DFT-PBEsol run on SnPb2CGe2 in I-4m2 finished: lowest Γ-point phonon frequency excluding acoustic modes (imaginary reported as negative) = 33.85 cm^-1
DFT-r2SCAN run on CaSc2ZrO6 in No. 146, at 7.5 GPa finished: lowest Γ-point phonon frequency excluding acoustic modes (imaginary reported as negative) = 188.3 cm^-1, ⟨ε∞⟩ = 4.200, n∞ (orientational average) = 2.049, optical birefringence (extraordinary minus ordinary) = -0.074
BEEF-vdW run on ZrPtGa in No. 194 finished: lowest Γ-point phonon frequency excluding acoustic modes (imaginary reported as negative) = 66.84 cm^-1
PET-OMat-S (machine-learned potential) run on Sc3Pb in No. 194 finished: lowest Γ-point phonon frequency excluding acoustic modes (imaginary reported as negative) = 74.12 cm^-1
HISS run on RbBrF2 in No. 166, under biaxial strain of -1.5% in the (0001) plane finished: lowest Γ-point phonon frequency excluding acoustic modes (imaginary reported as negative) = 74.31 cm^-1
DFT-PBEsol run on Sr2RhGa6 in No. 164 finished: lowest Γ-point phonon frequency excluding acoustic modes (imaginary reported as negative) = 49.88 cm^-1
DFT-HSE06 run on Al2ZnGeO6 in R3, on the lattice of Sc2ZnGeO6 finished: lowest Γ-point phonon frequency excluding acoustic modes (imaginary reported as negative) = 49.86 cm^-1
DFT-PBEsol run on Hf3ZrTi2Au3Cu3 in No. 35, +2.4% strain applied along the [001] axis finished: lowest Γ-point phonon frequency excluding acoustic modes (imaginary reported as negative) = 54.20 cm^-1
MACE-MPA-0 (machine-learned potential) run on Sr2Cu2HgO2Se2 in No. 139 finished: lowest Γ-point phonon frequency excluding acoustic modes (imaginary reported as negative) = -38.74 cm^-1
PET-OMat-S (machine-learned potential) run on TiRu3 in No. 221 finished: lowest Γ-point phonon frequency excluding acoustic modes (imaginary reported as negative) = 113.5 cm^-1
rVV10 run on TiMo3Se2Te6 in No. 156, +2% axial strain along [1-100] at fixed cross-section finished: lowest Γ-point phonon frequency excluding acoustic modes (imaginary reported as negative) = 12.40 cm^-1
DFT-r2SCAN run on CaAg2TiS4 in No. 82 finished: lowest Γ-point phonon frequency excluding acoustic modes (imaginary reported as negative) = 29.17 cm^-1, ⟨ε∞⟩ = 6.189, n∞ (orientational average) = 2.488, optical birefringence (extraordinary minus ordinary) = -0.097
DFT-PBEsol run on Ba2GaTaO6 in No. 225 finished: lowest Γ-point phonon frequency excluding acoustic modes (imaginary reported as negative) = 125.8 cm^-1, ⟨ε∞⟩ = 4.900, n∞ (orientational average) = 2.214, optical birefringence (extraordinary minus ordinary) = 0.000
DFT-PBEsol run on C11b Ti2Pd finished: lowest Γ-point phonon frequency excluding acoustic modes (imaginary reported as negative) = 157.1 cm^-1, phonon-induced electrical resistivity parallel to the basal plane at room temperature = 13.75 μΩ·cm, c-axis electron-phonon resistivity at room temperature = 17.86 μΩ·cm, total EPC strength λ = 0.284, mean free path of electrons at room temperature = 8.048 nm
DFT-HSE06 run on La2Zr2O5S2 in No. 139, at 6 GPa finished: lowest Γ-point phonon frequency excluding acoustic modes (imaginary reported as negative) = 53.98 cm^-1
PET-OMat-S (machine-learned potential) run on CaLa2Te3 in No. 164, shear strain of +5.4% between the [0001] and [1-100] directions finished: lowest Γ-point phonon frequency excluding acoustic modes (imaginary reported as negative) = 63.05 cm^-1
PET-OMAD-S (machine-learned potential) run on Sr6Si2N in Fm-3m finished: lowest Γ-point phonon frequency excluding acoustic modes (imaginary reported as negative) = -50.35 cm^-1
DFT-HSE06 run on CaRu2Zn2B in No. 123 finished: lowest Γ-point phonon frequency excluding acoustic modes (imaginary reported as negative) = 118.3 cm^-1
DFT-r2SCAN run on FeNbO4 in No. 30 (remark: not the ground state) finished: lowest Γ-point phonon frequency excluding acoustic modes (imaginary reported as negative) = 124.4 cm^-1
DFT-r2SCAN run on ScAgCuIn in F-43m, -1% biaxial strain in the (001) plane finished: lowest Γ-point phonon frequency excluding acoustic modes (imaginary reported as negative) = 103.7 cm^-1
DFT-PBEsol run on Na2AgCuTe2 in P-6m2 finished: lowest Γ-point phonon frequency excluding acoustic modes (imaginary reported as negative) = -35.82 cm^-1
DFT-HSE06 run on PtSi in No. 129 finished: lowest Γ-point phonon frequency excluding acoustic modes (imaginary reported as negative) = 109.4 cm^-1
DFT-r2SCAN run on Cd3HgSeTe3 in No. 156 finished: lowest Γ-point phonon frequency excluding acoustic modes (imaginary reported as negative) = 18.31 cm^-1
DFT-PBEsol run on Ga2S2Se in No. 9 finished: lowest Γ-point phonon frequency excluding acoustic modes (imaginary reported as negative) = 59.83 cm^-1
DFT-PBEsol run on Fr6Te2SeS in P3 finished: lowest Γ-point phonon frequency excluding acoustic modes (imaginary reported as negative) = 33.00 cm^-1, ⟨ε∞⟩ = 4.579, n∞ (orientational average) = 2.140
DFT-r2SCAN run on BaAu2SiO3Se in No. 1 finished: lowest Γ-point phonon frequency excluding acoustic modes (imaginary reported as negative) = 40.98 cm^-1, ⟨ε∞⟩ = 5.393, n∞ (orientational average) = 2.322
DFT-r2SCAN run on In3Al2GaSb6 in No. 157, under biaxial strain of +1.5% in the (0001) plane finished: lowest Γ-point phonon frequency excluding acoustic modes (imaginary reported as negative) = 38.93 cm^-1
DFT-r2SCAN run on CdSnAs2 in P-4m2, +1.2% biaxial strain in the (001) plane finished: lowest Γ-point phonon frequency excluding acoustic modes (imaginary reported as negative) = 46.67 cm^-1, average lattice thermal conductivity at room temperature = 10.83 W/(m K), κL perpendicular to c at room temperature = 11.59 W/(m K), lattice thermal conductivity in the c direction at room temperature = 9.319 W/(m K), directionally averaged lattice thermal conductivity at room temperature without isotope scattering = 11.15 W/(m K); vs experimental value: unstrained CdSnAs2 (I-42d): thermal conductivity = 4 W/(m K) (298 K); unstrained CdSnAs2 (chalcopyrite, I-42d): thermal conductivity = 4 W/(m K) (300 K)
DFT-r2SCAN run on GaAl4PAs4 in No. 44, at 1.5 GPa finished: lowest Γ-point phonon frequency excluding acoustic modes (imaginary reported as negative) = 79.48 cm^-1, ⟨ε∞⟩ = 8.453, n∞ (orientational average) = 2.907
DFT-PBEsol run on Zr3Sn in No. 63 finished: lowest Γ-point phonon frequency excluding acoustic modes (imaginary reported as negative) = 75.54 cm^-1
DFT-PBEsol run on Sr2AuSb in No. 38 finished: lowest Γ-point phonon frequency excluding acoustic modes (imaginary reported as negative) = 54.89 cm^-1
DFT-PBEsol run on MgZn5Te6 in No. 156, under biaxial strain of +0.8% in the (10-10) plane finished: lowest Γ-point phonon frequency excluding acoustic modes (imaginary reported as negative) = 22.58 cm^-1